Calculated properties

[r2SCAN+U] chromium tungsten fluoride (Cr2WF8) [P-1]: lattice vibrational entropy at 50 K = 25 J/(mol K), lattice vibrational entropy at 100 K = 82 J/(mol K), lattice vibrational entropy at 200 K = 192 J/(mol K), lattice vibrational entropy at 298 K = 279 J/(mol K), lattice vibrational entropy at 600 K = 453 J/(mol K), lattice vibrational entropy at 1000 K = 590 J/(mol K)
[r2SCAN+rVV10] Cu(NO3)2 [P-1]: lattice vibrational entropy at 100 K = 44.1 J/(mol K), lattice vibrational entropy at 200 K = 105.3 J/(mol K), lattice vibrational entropy at 298 K = 153.9 J/(mol K), lattice vibrational entropy at 600 K = 267.3 J/(mol K), lattice vibrational entropy at 1000 K = 367.2 J/(mol K)
[r2SCAN] CsClO3 [R3m]: lattice vibrational entropy at 50 K = 29.5 J/(mol K), lattice vibrational entropy at 100 K = 68.5 J/(mol K), lattice vibrational entropy at 200 K = 119.5 J/(mol K), lattice vibrational entropy at 298 K = 155.0 J/(mol K), lattice vibrational entropy at 600 K = 227.5 J/(mol K), lattice vibrational entropy at 1000 K = 287.0 J/(mol K); vs experimental value: standard entropy = 156 J/(mol K) (298.15 K)
[r2SCAN] φ-Mn3Al10: lattice vibrational entropy at 50 K = 9 J/(mol K), lattice vibrational entropy at 100 K = 61 J/(mol K), lattice vibrational entropy at 200 K = 195 J/(mol K), lattice vibrational entropy at 298 K = 303 J/(mol K), lattice vibrational entropy at 600 K = 515 J/(mol K), lattice vibrational entropy at 1000 K = 676 J/(mol K)
[r2SCAN+rVV10] Cd4TeSe3 [P-43m]: lattice vibrational entropy at 50 K = 73.6 J/(mol K), lattice vibrational entropy at 100 K = 159.2 J/(mol K), lattice vibrational entropy at 200 K = 278.4 J/(mol K), lattice vibrational entropy at 298 K = 354.4 J/(mol K), lattice vibrational entropy at 600 K = 491.2 J/(mol K), lattice vibrational entropy at 1000 K = 592.8 J/(mol K)
[r2SCAN] calcium beryllium arsenide (CaBe2As2) [P-3m1]: lattice vibrational entropy at 50 K = 7.0 J/(mol K), lattice vibrational entropy at 100 K = 31.0 J/(mol K), lattice vibrational entropy at 200 K = 81.0 J/(mol K), lattice vibrational entropy at 298 K = 121.0 J/(mol K), lattice vibrational entropy at 600 K = 201.0 J/(mol K), lattice vibrational entropy at 1000 K = 263.0 J/(mol K)
[r2SCAN] Ca-Mg-In compound CaMgIn2 [Fm-3m]: lattice vibrational entropy at 50 K = 30.0 J/(mol K), lattice vibrational entropy at 100 K = 72.4 J/(mol K), lattice vibrational entropy at 200 K = 132.0 J/(mol K), lattice vibrational entropy at 298 K = 169.6 J/(mol K), lattice vibrational entropy at 600 K = 238.0 J/(mol K), lattice vibrational entropy at 1000 K = 288.8 J/(mol K)
[r2SCAN+rVV10] Au2InTe3 [Cc]: lattice vibrational entropy at 50 K = 73.8 J/(mol K), lattice vibrational entropy at 100 K = 146.4 J/(mol K), lattice vibrational entropy at 200 K = 239.4 J/(mol K), lattice vibrational entropy at 298 K = 297.0 J/(mol K), lattice vibrational entropy at 600 K = 400.2 J/(mol K), lattice vibrational entropy at 1000 K = 476.4 J/(mol K)
[r2SCAN] Ag2HgSiSe2S2 [C2]: lattice vibrational entropy at 50 K = 77.6 J/(mol K), lattice vibrational entropy at 100 K = 151.2 J/(mol K), lattice vibrational entropy at 200 K = 255.2 J/(mol K), lattice vibrational entropy at 298 K = 326.4 J/(mol K), lattice vibrational entropy at 600 K = 460.0 J/(mol K), lattice vibrational entropy at 1000 K = 560.0 J/(mol K)
[r2SCAN+rVV10] AgSe2O5 [C2/c]: lattice vibrational entropy at 50 K = 24.8 J/(mol K), lattice vibrational entropy at 100 K = 64.0 J/(mol K), lattice vibrational entropy at 200 K = 134.4 J/(mol K), lattice vibrational entropy at 298 K = 191.2 J/(mol K), lattice vibrational entropy at 600 K = 311.2 J/(mol K), lattice vibrational entropy at 1000 K = 408.0 J/(mol K)
[r2SCAN] cesium platinum fluoride (Cs2PtF6) [P-3m1]: lattice vibrational entropy at 50 K = 53.1 J/(mol K), lattice vibrational entropy at 100 K = 122.4 J/(mol K), lattice vibrational entropy at 200 K = 224.1 J/(mol K), lattice vibrational entropy at 298 K = 297.0 J/(mol K), lattice vibrational entropy at 600 K = 441.9 J/(mol K), lattice vibrational entropy at 1000 K = 553.5 J/(mol K)
[r2SCAN] barium rhodium phosphide (BaRh2P2) [I4/mmm]: lattice vibrational entropy at 50 K = 18.5 J/(mol K), lattice vibrational entropy at 100 K = 54.5 J/(mol K), lattice vibrational entropy at 200 K = 115.5 J/(mol K), lattice vibrational entropy at 298 K = 159.0 J/(mol K), lattice vibrational entropy at 600 K = 242.0 J/(mol K), lattice vibrational entropy at 1000 K = 305.0 J/(mol K)